DFT results

C<sub>14</sub>H<sub>13</sub>BrN<sub>2</sub>O<sub>2</sub>S [P-1] by r2SCAN+rVV10 → C 2p orbital occupancy per atom 2.9, occupied C 2p band center relative to the valence band maximum -4.87 eV, H 1s orbital occupancy per atom 0.7, occupied H 1s band center relative to the valence band maximum -5.93 eV, O 2p orbital occupancy per atom 4.8, occupied O 2p band center relative to the valence band maximum -3.94 eV
AtFr<sub>4</sub>O<sub>5</sub> [I4] by r2SCAN+rVV10 shifted to the HSE06 gap → n<sub>o</sub>(589 nm) 2.22, refractive index along the c axis at 589 nm 1.81
Al4PAs2Sb [R3m] by SOGGA → C33 136.3 GPa, C44 31.11 GPa, Poisson's ratio (Hill) 0.281, empirically estimated Vickers hardness 5.446 GPa, longitudinal wave velocity of the polycrystalline aggregate 5.726 km/s, transverse elastic wave velocity in the polycrystal 3.159 km/s
C<sub>7</sub>H<sub>4</sub>Cl<sub>2</sub>O [P2<sub>1</sub>], (001) plane strained biaxially by -1.5% by HISS → calculated band gap 4.2 eV
CrInTe<sub>2</sub> [P-3m1] by r2SCAN+rVV10 → occupied Te 5s band center relative to the Fermi level -11.63 eV, Te 5p orbital occupancy per atom 4.4, occupied Te 5p band center relative to the Fermi level -3.23 eV
CdZnTe<sub>2</sub>(001) covered by VB by r2SCAN with HSE06 band edges (remark: this method failed its lab check) → Φ<sub>Bn</sub> 0.53 eV, Φ<sub>Bp</sub> 0.95 eV
In<sub>6</sub>MoO<sub>12</sub> [R-3], antisite indium on the molybdenum sublattice (In<sub>Mo</sub>), under the most favorable growth conditions for the defect by r2SCAN with HSE06 band edges → charge-state 0 formation energy (E<sub>F</sub> at the VB maximum) 5.18 eV, charge-state -3 formation energy (E<sub>F</sub> at the VB maximum) 8.24 eV
Co<sub>2</sub>CuPdPtSi [Pmm2], SL with (m, n) = (3, 3) by BEEF-vdW → net magnetic moment μ 0.4 μ_B/atom
Cu<sub>2</sub>GaMg [P4/mmm], +2.4% [100]/[001] shear strain by GGA-PBEsol (remark: without LO-TO splitting) → highest Γ-point phonon frequency 308 cm⁻¹
Ba<sub>2</sub>S<sub>8</sub>U<sub>3</sub> [C2/m] by r2SCAN+rVV10 → unsigned on-site spin magnetic moment (U, w/ SOC) 1.78 μ_B, net spin magnetisation including spin-orbit coupling 5.66 μB per formula unit
Br<sub>2</sub>CsHg [I-42m] by HSE → calculated band gap 1.3 eV
In<sub>2</sub>Pd [I4/mcm], (100) plane strained biaxially by +0.8% by HSE → min. optical phonon freq. at Γ (imag. as negative) 75.54 cm⁻¹
Au<sub>2</sub>La<sub>4</sub>N [Cmce] by r²SCAN → DOS(E<sub>F</sub>) 0.69 per eV per atom
Au<sub>5</sub>Ti<sub>3</sub> [P4/mmm] by GGA-PBEsol → reflectance at 589 nm 47.59 %, RI at 589 nm 3.361, extinction coefficient at 589 nm 2.575, RI at 193 nm 1.316, extinction coefficient at 193 nm 2.670
CsNiO<sub>8</sub>Os<sub>2</sub> [P-1] by r2SCAN+U → formation energy per atom -1.3 eV atom⁻¹
Pt2CuAl2 [P3m1], on the lattice of Ni2CuAl2 by optB88-vdW → DOS within ~0.2 eV of E<sub>F</sub> 0.395 states/eV per atom